DFT results

compound; space group; functional; result
Lu2Mo3O12; C2/c; r2SCAN; "electrons per atom (filled shells, O 2p) 4.7; band centre from the valence band top (filled shells, O 2p) -2.19 eV"
monoclinic In2RuLa8; C2/m; r2SCAN; "electrons per atom (filled shells, In 5s) 1.2; band centre from the Fermi level (filled shells, In 5s) -5.32 eV; electrons per atom (filled shells, In 5p) 2.2; band centre from the Fermi level (filled shells, In 5p) -1.32 eV"
L12 ScIr3; Pm-3m; r2SCAN; "electrons per atom (filled shells, Sc 3d) 1.9; band centre from the Fermi level (filled shells, Sc 3d) -2.85 eV; electrons per atom (filled shells, Ir 5d) 7.9; band centre from the Fermi level (filled shells, Ir 5d) -2.96 eV"
NaW2O5(AsO4); P212121; r2SCAN; "electrons per atom (filled shells, W 5d) 3.0; band centre from the valence band top (filled shells, W 5d) -4.17 eV; electrons per atom (filled shells, As 4s) 0.5; band centre from the valence band top (filled shells, As 4s) -8.77 eV; electrons per atom (filled shells, As 4p) 1.1; band centre from the valence band top (filled shells, As 4p) -4.79 eV"
monoclinic CrCuFrTe3; P21/m; r²SCAN+rVV10; "electrons per atom (filled shells, Cu 3d) 9.8; band centre from the Fermi level (filled shells, Cu 3d) -2.56 eV; electrons per atom (filled shells, Cr 3d) 4.9; band centre from the Fermi level (filled shells, Cr 3d) -1.98 eV; electrons per atom (filled shells, Te 5s) 1.8; band centre from the Fermi level (filled shells, Te 5s) -11.04 eV"
orthorhombic CoTiGe2; Pbam; r2SCAN; "electrons per atom (filled shells, Ti 3d) 3.0; band centre from the Fermi level (filled shells, Ti 3d) -2.05 eV; electrons per atom (filled shells, Co 3d) 8.0; band centre from the Fermi level (filled shells, Co 3d) -2.07 eV; electrons per atom (filled shells, Ge 4s) 1.4; band centre from the Fermi level (filled shells, Ge 4s) -9.30 eV"
tetragonal Mo4GaLi2Cs3O16; I-42d; r2SCAN; "electrons per atom (filled shells, Mo 4d) 3.4; band centre from the valence band top (filled shells, Mo 4d) -3.15 eV; electrons per atom (filled shells, O 2p) 4.8; band centre from the valence band top (filled shells, O 2p) -1.55 eV"
monoclinic TiScSe3; C2/m; r2SCAN; "electrons per atom (filled shells, Sc 3d) 1.7; electrons per atom (filled shells, Ti 3d) 2.7; band centre from the Fermi level (filled shells, Ti 3d) -2.65 eV; electrons per atom (filled shells, Se 4p) 4.7; band centre from the Fermi level (filled shells, Se 4p) -3.48 eV"
Sc7AsS5; Cmcm; r2SCAN; "electrons per atom (filled shells, Sc 3d) 2.0; band centre from the Fermi level (filled shells, Sc 3d) -2.93 eV; electrons per atom (filled shells, As 4s) 1.6; band centre from the Fermi level (filled shells, As 4s) -11.61 eV; electrons per atom (filled shells, As 4p) 4.1; band centre from the Fermi level (filled shells, As 4p) -3.58 eV"
orthorhombic Al2CuGd; Cmmm; r2SCAN; "electrons per atom (filled shells, Gd 5d) 2.3; band centre from the Fermi level (filled shells, Gd 5d) -1.98 eV; electrons per atom (filled shells, Gd 4f) 7.0; band centre from the Fermi level (filled shells, Gd 4f) -5.26 eV; electrons per atom (filled shells, Cu 3d) 9.7; band centre from the Fermi level (filled shells, Cu 3d) -3.71 eV"
tetragonal Zn2TiY; P4/mmm; r2SCAN; "electrons per atom (filled shells, Y 4d) 2.6; band centre from the Fermi level (filled shells, Y 4d) -1.78 eV; electrons per atom (filled shells, Ti 3d) 3.1; band centre from the Fermi level (filled shells, Ti 3d) -1.26 eV; electrons per atom (filled shells, Zn 3d) 9.9; band centre from the Fermi level (filled shells, Zn 3d) -7.21 eV"
hexagonal InZn3Zr5; P63/mcm; r2SCAN; "electrons per atom (filled shells, Zr 4d) 3.4; band centre from the Fermi level (filled shells, Zr 4d) -1.58 eV; electrons per atom (filled shells, Zn 3d) 9.9; band centre from the Fermi level (filled shells, Zn 3d) -7.21 eV; electrons per atom (filled shells, In 5s) 1.2; band centre from the Fermi level (filled shells, In 5s) -6.16 eV"
tetragonal PtIrLaGe2; P4/nmm; r2SCAN; "electrons per atom (filled shells, Pt 5d) 8.9; band centre from the Fermi level (filled shells, Pt 5d) -4.13 eV; electrons per atom (filled shells, Ge 4s) 1.4; band centre from the Fermi level (filled shells, Ge 4s) -9.34 eV; electrons per atom (filled shells, Ge 4p) 2.7; band centre from the Fermi level (filled shells, Ge 4p) -3.99 eV"
V5CP2; Pbam; r2SCAN; "electrons per atom (filled shells, V 3d) 4.1; band centre from the Fermi level (filled shells, V 3d) -2.39 eV; electrons per atom (filled shells, C 2p) 3.3; band centre from the Fermi level (filled shells, C 2p) -4.50 eV; electrons per atom (filled shells, P 3p) 3.7; band centre from the Fermi level (filled shells, P 3p) -5.14 eV"
tetragonal InAu2Pd9; P4/mmm; r2SCAN; "electrons per atom (filled shells, Pd 4d) 9.3; band centre from the Fermi level (filled shells, Pd 4d) -2.34 eV; electrons per atom (filled shells, Au 5d) 9.7; band centre from the Fermi level (filled shells, Au 5d) -4.02 eV; electrons per atom (filled shells, In 5s) 1.1; band centre from the Fermi level (filled shells, In 5s) -6.31 eV"
tetragonal YScAs2O8; I-4m2; r2SCAN; "electrons per atom (filled shells, As 4p) 1.2; band centre from the valence band top (filled shells, As 4p) -4.46 eV; electrons per atom (filled shells, O 2p) 4.9; band centre from the valence band top (filled shells, O 2p) -2.08 eV"